Computed values

Compound  Functional  Remark  Phonon entropy S<sub>ph</sub> (T = 300 K) [k_B per atom]  Vibrational zero-point energy [meV/atom]
a-SiO<sub>2</sub>-SrO-BaO (molar ratio 58:35:7)  r²SCAN+rVV10  a learned potential made the glass  2.32  84.5
amorphous Mo<sub>58</sub>Ti<sub>16</sub>Al<sub>14</sub>Nb<sub>12</sub> alloy  r2SCAN  a learned potential made the glass; some cells are partly ordered  3.78  34.8
amorphous Co<sub>59</sub>B<sub>29</sub>Ga<sub>7</sub>C<sub>5</sub> alloy  r2SCAN  a learned potential made the glass  2.67  58.3
amorphous Si43H36N21 at 2.066 g/cm³  r²SCAN+rVV10  a learned potential made the glass  1.41  138
amorphous Ge32As24Te44  r²SCAN+rVV10  a learned potential made the glass  5.24  23.2
a-N<sub>50</sub>W<sub>36</sub>Si<sub>14</sub>  r2SCAN  a learned potential made the glass  2.38  73.4
amorphous Fe<sub>77</sub>B<sub>14</sub>P<sub>9</sub> alloy  r2SCAN  a learned potential made the glass  3.13  46.6
amorphous Co<sub>60</sub>Si<sub>20</sub>Zr<sub>12</sub>Mo<sub>8</sub> alloy  r2SCAN  a learned potential made the glass  3.48  39.2
a-Se<sub>43</sub>Ge<sub>38</sub>Sb<sub>19</sub>  r²SCAN+rVV10  a learned potential made the glass  4.96  25.3
a-S<sub>53</sub>Ge<sub>47</sub>  r²SCAN+rVV10  a learned potential made the glass  3.96  36.7
amorphous Ge38As21Se41  r²SCAN+rVV10  a learned potential made the glass  4.67  27.9
a-Al<sub>2</sub>O<sub>3</sub>-TiO<sub>2</sub>-La<sub>2</sub>O<sub>3</sub> (molar ratio 69.3:24.6:6.1)  r²SCAN+rVV10  a learned potential made the glass  1.74  86.1